Computed values

* Al10 Ca1 Ir2(100) surface (Cmcm, No. 63): DFT (r2SCAN) surface energy σ 1.1 J m⁻²
* TiMo3Se2Te6 (P3m1), -1% uniaxial strain along [1-100]: optB88-vdW mean density of states in a window of roughly ±0.4 eV centred on E_F 0.342 states/eV per atom
* As2 Ga1 In3 N2 (Cm, No. 8), +1% biaxial strain in (010), no Poisson relaxation: DFT (r2SCAN) nearest-neighbor distance averaged over all atoms 2.214 Å, minimum first-shell distance around N 2.005 Å, longest N–X distance (X = first-shell neighbor) 2.274 Å
* C8H6N2O2Te4 (P-1, No. 2): BEEF-vdW formation energy 0.0 eV atom⁻¹
* Ga1 N1 V3 (Cmcm, No. 63): DFT (r2SCAN) G-modulus 95.3 GPa, Young's modulus 238 GPa, Poisson coefficient 0.25, density 6.64 g/cc, K 154 GPa, universal anisotropy index A^U 0.79
* Ca4 Ge1 S5 (I4, No. 79), at p = 2 GPa: DFT (LDA) V/N 21 Å³ per atom
* perovskite LaTmO3, antisite Tm on the La sublattice (Tm(La)): r2SCAN with HSE06 band edges (remark: further charges may be stable) N_unpaired (excluding 4f, q = +2) 0.00, N_unpaired (excluding 4f, q = +1) 1, N_unpaired (excluding 4f, q = 0) 0.00, N_unpaired (excluding 4f, q = -2) 0.00
* Al3 Ge2 La3 Mn1 (P-62m, No. 189): DFT (r2SCAN) N_5d(E_F) of La in states/(eV·La atom) 0.57, N_4f(E_F) of La in states/(eV·La atom) 0.059, N_3d(E_F) of Mn in states/(eV·Mn atom) 0.73, N_3p(E_F) of Al in states/(eV·Al atom) 0.18, N_4s(E_F) of Ge in states/(eV·Ge atom) 0.015, N_4p(E_F) of Ge in states/(eV·Ge atom) 0.17